Calculated properties

- MnNiIrGa in I4̄m2: r2SCAN Mn-site V_zz -1.72 ×10²¹ V/m², quadrupole asymmetry parameter for manganese 0.00, Mn NQCC (absolute value) 13.7 MHz, highest ν_NQR(Mn) 4.12 MHz, Ni-site V_zz 1.07 ×10²¹ V/m², quadrupole asymmetry parameter for nickel 0.00
- Cs₂SBr₆ in Fm3̄m: r2SCAN+rVV10 Cs-site V_zz 0.00 ×10²¹ V/m², S-site V_zz 0.00 ×10²¹ V/m², Br-site V_zz 53.9 ×10²¹ V/m², quadrupole asymmetry parameter for bromine 0.00, Br NQCC (absolute value) 402 MHz, highest ν_NQR(Br) 201 MHz
- Fr(NH₃)NH₂ in Pnma: r2SCAN energy above hull (E_hull) 0.0 meV atom⁻¹, density 4.24 g/cc, DFT+SOC formation energy -0.368 eV per atom
- Cs₂SnBr₅F in I4mm: r2SCAN+rVV10 shifted to the HSE06 gap E_onset (direct absorption, α = 1/μm) 3.19 eV, computed E_onset − E_g 0.38 eV, E_onset (direct absorption, α = 10/μm) 3.97 eV, coefficient of direct absorption for 589 nm light 0.00 per μm, ideal solar cell efficiency for a 0.5 μm thick absorber with direct absorption only 3.0 %